Computed values

1. La1.5Dy0.5O3 (Ia-3, #206), randomly substituted solid solution: r²SCAN mean separation between nearest-neighbor lanthanum and oxygen atoms 2.44 Å, mean separation between nearest-neighbor dysprosium and oxygen atoms 2.32 Å
2. Sr2V0.75Mn0.25O4 (I4/mmm, #139), randomly substituted solid solution: r2SCAN+U mean separation between nearest-neighbor vanadium and oxygen atoms 1.92 Å, mean separation between nearest-neighbor manganese and oxygen atoms 1.98 Å
3. Pb0.756Cd0.244S (Fm-3m, #225), randomly substituted solid solution: r2SCAN+rVV10 mean separation between nearest-neighbor lead and sulfur atoms 2.96 Å, mean separation between nearest-neighbor cadmium and sulfur atoms 2.79 Å
4. Ni2Si0.75Ge0.25O4 (Fd-3m, #227), randomly substituted solid solution: r2SCAN+U mean separation between nearest-neighbor silicon and oxygen atoms 1.66 Å, mean separation between nearest-neighbor germanium and oxygen atoms 1.77 Å
5. Si0.627Ge0.373 (Fd-3m, #227), randomly substituted solid solution: r²SCAN average first-neighbour Si–Si interatomic distance 2.36 Å, mean separation between nearest-neighbor silicon and germanium atoms 2.40 Å, average first-neighbour Ge–Ge interatomic distance 2.44 Å
6. Mn3Ag0.25Cu0.75N (Pm-3m), random alloy: r²SCAN mean separation between nearest-neighbor manganese and silver atoms 2.83 Å, mean separation between nearest-neighbor manganese and copper atoms 2.79 Å
7. Co0.5Rh1.5MnSn (Fm-3m, #225), randomly substituted solid solution: r²SCAN mean separation between nearest-neighbor cobalt and manganese atoms 2.64 Å, mean separation between nearest-neighbor cobalt and tin atoms 2.65 Å, mean separation between nearest-neighbor rhodium and manganese atoms 2.70 Å, mean separation between nearest-neighbor rhodium and tin atoms 2.69 Å
8. Sn0.952Pt0.048Se2 (P-3m1, #164), randomly substituted solid solution: r2SCAN+rVV10 mean separation between nearest-neighbor tin and selenium atoms 2.71 Å, mean separation between nearest-neighbor platinum and selenium atoms 2.52 Å
9. W0.65V0.35S2 (R3m, #160), randomly substituted solid solution: r2SCAN+rVV10 mean separation between nearest-neighbor tungsten and sulfur atoms 2.40 Å, mean separation between nearest-neighbor vanadium and sulfur atoms 2.36 Å